Computed values

When CsAg5F8 in C2/m is calculated with r2SCAN, the calculated VBM-to-CBM gap of the insulating spin channel is 2.12 eV.
When SrAg3Ni4O12 in Im-3 is calculated with r2SCAN+U, the calculated VBM-to-CBM gap of the insulating spin channel is 1.35 eV.